Cu2MoO5 in C2/m was studied in r²SCAN+U, where its unit cell volume equals 428.8 Å³ and its number of formula units Z equals 4.
Within r²SCAN, monoclinic BeZn$_{2}$O$_{3}$ in Cc, #9 is found to have a unit cell volume (24 atoms) of 236.4 Å³.
Within r²SCAN, orthorhombic RhYO$_{3}$ in Pnma, #62 is found to have a unit cell volume (Z = 4) of 228.0 Å³.
Within PBE+U, tetragonal CoCs$_{2}$F$_{4}$ in I4/mmm, #139 is found to have a unit cell volume (14 atoms) of 277.8 Å³.
Within r²SCAN+D3(BJ)-ATM, orthorhombic Sn$_{3}$Au$_{4}$Sb in Pmm2, #25 is found to have a unit cell volume of 175.7 Å³ and a number of formula units Z of 1.
hexagonal MoTi$_{2}$Ta$_{2}$P$_{5}$ in P$\bar{6}$m2, #187 was studied in PET-OMat-S (machine-learned potential), where its unit cell volume (10 atoms) equals 154.4 Å³.
Within HSE06, hexagonal ZnLaSi in P6$_{3}$/mmc, #194 is found to have a unit cell volume (6 atoms) of 135.5 Å³.
Mg2ZrS3O in Cm was studied in LDA, where its unit cell volume (14 atoms) equals 280.2 Å³.
LiBH$_{4}$ phase III was studied in r²SCAN, where its unit cell volume (24 atoms) equals 200.2 Å³.
Within MACE-MPA-0 (machine-learned potential), orthorhombic ordered Hf$_{0.5}$Ti$_{0.5}$Si$_{2}$ in F222, #22 is found to have a unit cell volume of 363.7 Å³ and a number of atoms in the cell of 24.
Within HSE06, triclinic GaHg$_{2}$CuTe$_{2}$SeS in P1, #1 is found to have a unit cell volume of 219.5 Å³ and a number of formula units Z of 1.
Within r²SCAN+rVV10, Zr2Cr3Ir in R-3m is found to have a unit cell volume (hexagonal axes) of 274.1 Å³ and a number of formula units Z of 3.